Crystal; Space group; Functional; Result
CsNaSe; F-43m; SCAN; "unit cell volume (Z = 4) 483.5 Å³; volume per atom 40.29 Å³"
Ba₂CaPbSe₄; P2/m, #10; r2SCAN+rVV10; unit cell volume (8 atoms) 252.7 Å³
K₂Zr₃Te₄; R3m, #160; rev-vdW-DF2; "unit cell volume (hexagonal axes) 808.4 Å³; number of atoms in the cell 27"
huntite-type GdGa₃B₄O₁₂; -; PBE; "unit-cell volume (hexagonal axes) 601.4 Å³; number of atoms in the cell 60"
Ca3Au3Ge; C2/m; r2SCAN; unit-cell volume (28 atoms) 668.4 Å³
AgAl; Cmcm; SG4; "volume of the conventional unit cell 131.9 Å³; number of atoms in the cell 8; volume per atom 16.49 Å³"
TiNb; R-3m; PET-MAD-S 1.6 (machine-learned potential); "volume of the conventional unit cell (hexagonal axes, 24 atoms) 423.9 Å³; volume per atom 17.66 Å³"
Na₃Sn₂NbN₄; P-3m1, #164; r2SCAN; conventional cell volume (Z = 1) 149.3 Å³
MgSc₂HfO₆; R3, #146; PBEsol; "unit-cell volume (hexagonal axes, 30 atoms) 344.3 Å³; volume per atom 11.48 Å³"
ZnNi2O4; I41/amd; r2SCAN+U; "volume of the conventional unit cell 276.1 Å³; number of formula units Z 4"
Mg₂Y₃Ag; P4/mmm, #123; PET-OMat-S (machine-learned potential); "unit cell volume 157.2 Å³; number of atoms in the cell 6; volume per atom 26.20 Å³"
PdCuTe₄; P2/m, #10; HSE06; unit cell volume (6 atoms) 149.4 Å³